Simulation summary

r²SCAN gives the Ta-Nb-Ni-Al compound Ta3NbNi16Al4 (space group P-43m) a unit-cell volume of 291.0 Å³, a number of atoms in the cell of 24 and a volume per atom of 12.12 Å³.